Calculated properties

With DFT-r2SCAN, we obtain for Y₅Rh₂Pd (I4/mcm, no. 140) an energy above hull of 29 meV/atom, a cohesive energy of 5.15 eV/atom, a states at Fermi level of 0.83 per eV per atom, an unenhanced Sommerfeld coefficient of 15.76 mJ/(mol K²) and a density of 6.52 g/cm³. Calculations on InGaV₂O₆ (C2/m, no. 12) with PET-OMat, harmonic, at constant volume, on a structure that the potential relaxed and DFT didn't yield a harmonic heat capacity at 298 K by a learned potential of 191 J/(mol K). With PBEsol+DMFT, we obtain for Ti₂CrIr₂CuGa₂ (Fmm2, no. 42) an electronic heat capacity coefficient γ of 34.696 mJ/(mol K²). Calculations on cubic SrGeO₃ with r2SCAN, harmonic, at constant volume yield a harmonic heat capacity at 298 K by r2SCAN of 99.0 J/(mol K). With PBEsol+DMFT, we obtain for MnCoAl₄ (P4/mmm, no. 123) an electronic heat capacity coefficient γ of 35.400 mJ/(mol K²). With DFT-r2SCAN, we obtain for SbOF₃ (P2₁2₁2₁, no. 19) an isochoric heat capacity (50 K) of 20.0 J/(mol K), an isochoric heat capacity (100 K) of 48.0 J/(mol K), an isochoric heat capacity (200 K) of 81.5 J/(mol K), an isochoric heat capacity (298 K) of 98.0 J/(mol K), an isochoric heat capacity (600 K) of 116.0 J/(mol K) and an isochoric heat capacity (1000 K) of 121.5 J/(mol K). Calculations on La3AlO6 (Cmc21) with a learned potential, harmonic, on a structure that the potential relaxed and DFT didn't yield a ratio of the lowest phonon gap's upper edge to its lower (1 if there is no gap) by a learned potential of 1.04, a zero-point energy by a learned potential of 61.1 meV per atom and a vibrational entropy at 298 K by a learned potential of 213 J/(mol K). With DFT-r2SCAN, we obtain for ScCu₄Ag (F-43m, no. 216) an energy above hull of 0.0 meV/atom, a cohesive energy of 3.95 eV/atom, a states at Fermi level of 0.59 per eV per atom, an unenhanced Sommerfeld coefficient of 8.34 mJ/(mol K²) and a density of 8.13 g/cm³. With r2SCAN+rVV10, we obtain for PdCrTe₆ (P-1, no. 2) an energy above hull of 108 meV/atom, a cohesive energy of 3.07 eV/atom, a states at Fermi level of 0.39 per eV per atom, an unenhanced Sommerfeld coefficient of 7.36 mJ/(mol K²), a density of 7.11 g/cm³ and a formation energy with spin-orbit coupling of -0.167 eV/atom. With PBEsol+DMFT, we obtain for CaRuC (P4/nmm, no. 129) (at a pressure of 6 GPa) an electronic heat capacity coefficient γ of 4.239 mJ/(mol K²). Calculations on MoAs₂ (C2/m, no. 12) (at a pressure of 20 GPa) with PET-OMAD-S (machine-learned potential) yield a lowest optical phonon at the zone centre (negative if imaginary) of 161.8 cm⁻¹, a mean linear thermal expansion coefficient at 300 K of 5.638 10⁻⁶/K, a mean Grüneisen parameter at 300 K of 1.612, a heat capacity at constant pressure at 300 K of 67.89 J/(mol K) and an entropy at 298.15 K of 76.23 J/(mol K). With r2SCAN, harmonic, at constant volume, we obtain for OsIr₃Al₄ (Im-3m, no. 229) a harmonic heat capacity at 298 K by r2SCAN of 176.0 J/(mol K). With DFT-r2SCAN, we obtain for RbCdPO₄ (P2₁/m, no. 11) a vibrational entropy (50 K) of 23.8 J/(mol K), a vibrational entropy (100 K) of 63.7 J/(mol K), a vibrational entropy (200 K) of 126.7 J/(mol K), a vibrational entropy (298 K) of 173.6 J/(mol K), a vibrational entropy (600 K) of 274.4 J/(mol K) and a vibrational entropy (1000 K) of 357.7 J/(mol K). Calculations on Ca3(BO3)P (P63/mmc) with DFT-r2SCAN yield an isochoric heat capacity (50 K) of 23.2 J/(mol K), an isochoric heat capacity (100 K) of 76.0 J/(mol K), an isochoric heat capacity (200 K) of 128.0 J/(mol K), an isochoric heat capacity (298 K) of 151.2 J/(mol K), an isochoric heat capacity (600 K) of 179.2 J/(mol K) and an isochoric heat capacity (1000 K) of 191.2 J/(mol K). Calculations on Hf₂NbZn₃ (P4/mmm, no. 123) with DFT-r2SCAN yield an energy above hull of 90 meV/atom, a cohesive energy of 4.07 eV/atom, a states at Fermi level of 0.30 per eV per atom, an unenhanced Sommerfeld coefficient of 4.26 mJ/(mol K²), a density of 10.45 g/cm³ and a formation energy with spin-orbit coupling of -0.138 eV/atom. With r2SCAN, harmonic, we obtain for InS₉ (R-3, no. 148) a ratio of the lowest phonon gap's upper edge to its lower (1 if there is no gap) by r2SCAN of 1.09, a zero-point energy by r2SCAN of 40.0 meV per atom and a vibrational entropy at 298 K by r2SCAN of 319 J/(mol K). Calculations on YPt2Ga3 (P6/mmm) with DFT-r2SCAN yield an energy above hull of 84 meV/atom, a cohesive energy of 4.86 eV/atom, a states at Fermi level of 0.33 per eV per atom, an unenhanced Sommerfeld coefficient of 4.62 mJ/(mol K²), a density of 10.93 g/cm³ and a formation energy with spin-orbit coupling of -0.840 eV/atom. With PBEsol+DMFT, we obtain for Zr₂TiCN₂ (P3m1, no. 156) an electronic heat capacity coefficient γ of 4.992 mJ/(mol K²). Calculations on amorphous Ta₀.₅₉Lu₀.₂₂Si₀.₁₉O₂.₁₈₅ with r2SCAN+rVV10 (remark: a learned potential made the glass) yield a vibrational entropy at 300 K of 2.41 k_B per atom and a zero-point energy of 75.4 meV/atom. With DFT-r2SCAN, we obtain for HfCo₂Ni (P4/mmm, no. 123) an energy above hull of 95 meV/atom, a cohesive energy of 5.35 eV/atom, a states at Fermi level of 0.54 per eV per atom, an unenhanced Sommerfeld coefficient of 5.08 mJ/(mol K²), a density of 11.53 g/cm³ and a formation energy with spin-orbit coupling of -0.239 eV/atom. With DFT-r2SCAN, we obtain for Rh₄IrCu (C2/m, no. 12) an energy above hull of 70 meV/atom, a cohesive energy of 5.41 eV/atom, a states at Fermi level of 1.20 per eV per atom, an unenhanced Sommerfeld coefficient of 17.04 mJ/(mol K²), a density of 13.64 g/cm³ and a formation energy with spin-orbit coupling of 0.048 eV/atom. Calculations on a (001) film of MnSi2 (about 15 Å thick, with Sn for the outermost Si) with PBEsol+DMFT yield an electronic heat capacity coefficient γ of 13.890 mJ/(mol K²). Calculations on Co₂Ta₉S₆ (P-62m, no. 189) with DFT-r2SCAN yield an energy above hull of 0.0 meV/atom, a cohesive energy of 6.64 eV/atom, a states at Fermi level of 0.39 per eV per atom, an unenhanced Sommerfeld coefficient of 15.8 mJ/(mol K²), a density of 10.63 g/cm³ and a formation energy with spin-orbit coupling of -0.828 eV/atom. Calculations on Ni₃IrCu₂ (Fddd, no. 70) with DFT-r2SCAN yield an energy above hull of 58 meV/atom, a cohesive energy of 4.76 eV/atom, a states at Fermi level of 0.86 per eV per atom, an unenhanced Sommerfeld coefficient of 12.18 mJ/(mol K²), a density of 11.88 g/cm³ and a formation energy with spin-orbit coupling of 0.045 eV/atom.